Calculated properties

1. CaGeN$_2$ (space group R$\bar{3}$m): PET-MAD-S 1.6 (machine-learned potential) (remark: without LO-TO splitting) highest-frequency Γ mode without LO–TO splitting 981 cm^-1
2. antifluorite sodium telluride: PBEsol (remark: without LO-TO splitting) highest-frequency Γ mode without LO–TO splitting 157 cm^-1
3. TiWMoAl (space group F$\bar{4}$3m): PET-OMAD-S (machine-learned potential) (remark: without LO-TO splitting) highest-frequency Γ mode without LO–TO splitting 339 cm^-1
4. TaVSi (space group P3m1): r2SCAN (remark: without LO-TO splitting) highest-frequency Γ mode without LO–TO splitting 429 cm^-1
5. GaAl$_2$P$_2$As (space group P3m1): PBEsol (remark: without LO-TO splitting) highest-frequency Γ mode without LO–TO splitting 432 cm^-1
6. ordered InP$_{0.75}$Sb$_{0.25}$ (space group I$\bar{4}$2m): GFN1-xTB (tight binding) (remark: without LO-TO splitting) highest-frequency Γ mode without LO–TO splitting 337 cm^-1
7. ordered PbTi$_{0.5}$Zr$_{0.5}$O$_3$ (space group P4/mmm): SevenNet-0 (machine-learned potential) (remark: without LO-TO splitting) highest-frequency Γ mode without LO–TO splitting 770 cm^-1
8. AlBP$_2$ (space group R3m), -1% uniaxial strain parallel to [11$\bar{2}$0]: PBEsol (remark: without LO-TO splitting) highest-frequency Γ mode without LO–TO splitting 707 cm^-1
9. TaNbRu5Co (space group Immm): MACE-MPA-0 (machine-learned potential) (remark: without LO-TO splitting) highest-frequency Γ mode without LO–TO splitting 214 cm^-1
10. ZrCl4 (space group I41/amd): r2SCAN+rVV10 (remark: without LO-TO splitting) highest-frequency Γ mode without LO–TO splitting 354 cm^-1
11. MoSeTe, free-standing 2D crystal, uniaxial ΔL/L$_0$ = +0.75% along the in-plane direction orthogonal to a shortest lattice vector: Stillinger-Weber (force field) (remark: without LO-TO splitting) highest-frequency Γ mode without LO–TO splitting 379 cm^-1
12. NaPb$_2$SbTe$_4$ (space group Cm): r2SCAN+rVV10 (remark: without LO-TO splitting) highest-frequency Γ mode without LO–TO splitting 147 cm^-1
13. RhAl$_3$ (space group Pm$\bar{3}$m): PET-OMAD-S (machine-learned potential) (remark: without LO-TO splitting) highest-frequency Γ mode without LO–TO splitting 377 cm^-1
14. zinc-blende cadmium selenide: PBEsol (remark: without LO-TO splitting) highest-frequency Γ mode without LO–TO splitting 168 cm^-1; vs measured: zone-centre TO phonon 169 cm⁻¹ (zincblende, 300 K)
15. Rb$_2$Te (rubidium telluride) (space group Fm$\bar{3}$m), at the lattice parameters of K$_2$Te: PBEsol (remark: without LO-TO splitting) highest-frequency Γ mode without LO–TO splitting 106 cm^-1
16. TaMo (space group Cmmm): EAM (force field) (remark: without LO-TO splitting) highest-frequency Γ mode without LO–TO splitting 224 cm^-1